At the HSE06 hybrid DFT level, the V_O defect in amorphous O₆₀Sr₂₀Ti₂₀ (remark: this method failed its lab check; a learned potential made the glass) shows a CTL standard deviation across sites, (+2/+1), relative to E_VBM of 0.22 eV. At the HSE06 hybrid DFT level, the In_Si defect in amorphous O₄₅.₄₅Si₃₆.₃₆N₁₈.₁₈ (remark: this method failed its lab check in oxides; a learned potential made the glass; HSE06 spreads holes too much in silica) shows a CTL standard deviation across sites, (0/-1), relative to E_VBM of 0.26 eV and a CTL standard deviation across sites, (-1/-2), relative to E_VBM of 0.79 eV. At the HSE06 hybrid DFT level, the Ni_Si defect in amorphous O₄₅.₄₅Hf₁₈.₁₈Si₁₈.₁₈N₁₈.₁₈ (remark: this method failed its lab check in oxides; a learned potential made the glass) shows a CTL standard deviation across sites, (-1/-2), relative to E_VBM of 0.19 eV and a CTL standard deviation across sites, (-2/-3), relative to E_VBM of 0.50 eV. At the HSE06 hybrid DFT level, the Cu_Zr defect in amorphous O₆₆.₆₇Zr₃₃.₃₃ (remark: this method failed its lab check; a learned potential made the glass) shows a CTL standard deviation across sites, (-1/-2), relative to E_VBM of 0.28 eV and a CTL standard deviation across sites, (-2/-3), relative to E_VBM of 0.20 eV. According to HSE06 hybrid DFT, Ti on Hf's site in amorphous La2Hf2O7 (remark: this method failed its lab check; a learned potential made the glass) has a CTL standard deviation across sites, (+1/0), relative to E_VBM of 0.17 eV and a CTL standard deviation across sites, (0/-1), relative to E_VBM of 0.24 eV. According to HSE06 hybrid DFT, the Si_Sn defect in amorphous O₆₆.₆₇Sn₃₃.₃₃ (remark: this method failed its lab check; a learned potential made the glass) has a CTL standard deviation across sites, (+1/0), relative to E_VBM of 0.33 eV. At the HSE06 hybrid DFT level, the Ga_Al defect in amorphous O₆₂.₅Al₂₅Si₁₂.₅ (remark: this method failed its lab check; a learned potential made the glass; HSE06 spreads holes too much in silica) shows a CTL standard deviation across sites, (0/-1), relative to E_VBM of 0.20 eV, a CTL standard deviation across sites, (-1/-2), relative to E_VBM of 0.37 eV and a CTL standard deviation across sites, (0/-2), relative to E_VBM of 0.25 eV. At the HSE06 hybrid DFT level, Ni on Al's site in amorphous Al2O3 (remark: this method failed its lab check; a learned potential made the glass) shows a CTL standard deviation across sites, (+1/0), relative to E_VBM of 0.46 eV, a CTL standard deviation across sites, (0/-1), relative to E_VBM of 0.31 eV and a CTL standard deviation across sites, (-1/-2), relative to E_VBM of 0.21 eV.